Calculated properties

Q: What does r2SCAN give for Ni2Pt5B4 (C2/m)?
A: The stiffness coefficient c44 is 75.1 GPa, the stiffness coefficient c55 is 62.4 GPa, the stiffness coefficient c66 is 64.3 GPa, the stiffness coefficient c15 is -3.8 GPa, the stiffness coefficient c25 is -25.2 GPa and the stiffness coefficient c35 is -87.4 GPa.

Q: What does r2SCAN give for AgZnF4 (P21/c)?
A: The stiffness coefficient c44 is 19.4 GPa, the stiffness coefficient c55 is 25.2 GPa, the stiffness coefficient c66 is 61.3 GPa, the stiffness coefficient c15 is 15.9 GPa, the stiffness coefficient c25 is 2.0 GPa and the stiffness coefficient c35 is 22.0 GPa.

Q: What does r2SCAN give for DyNiB4 (I4/mmm)?
A: The stiffness coefficient c11 is 407 GPa, the stiffness coefficient c12 is 113 GPa, the stiffness coefficient c13 is 63.8 GPa, the stiffness coefficient c33 is 501 GPa, the stiffness coefficient c44 is 128 GPa and the stiffness coefficient c66 is 149 GPa.

Task: estimate the r2SCAN result for ScMgZn3 (Cmcm).
Answer: stiffness coefficient c11 95.6 GPa, stiffness coefficient c12 47.5 GPa, stiffness coefficient c13 41.4 GPa, stiffness coefficient c22 156 GPa, stiffness coefficient c23 33.8 GPa and stiffness coefficient c33 171 GPa

Task: estimate the r2SCAN result for Hf3Ti3In2 (Pmmm).
Answer: stiffness coefficient c44 74.7 GPa, stiffness coefficient c55 82.3 GPa and stiffness coefficient c66 87.2 GPa

Q: What does r2SCAN+U give for Ba2MnNbO6 (C2/c)?
A: The stiffness coefficient c46 is -12.2 GPa.

Task: estimate the r2SCAN result for Zr3NiPd3As4 (Pm).
Answer: stiffness coefficient c46 -0.8 GPa

Q: What does r2SCAN give for Pd4Pt2Sn (C2/m)?
A: The stiffness coefficient c11 is 291 GPa, the stiffness coefficient c12 is 176 GPa, the stiffness coefficient c13 is 143 GPa, the stiffness coefficient c22 is 240 GPa, the stiffness coefficient c23 is 177 GPa and the stiffness coefficient c33 is 270 GPa.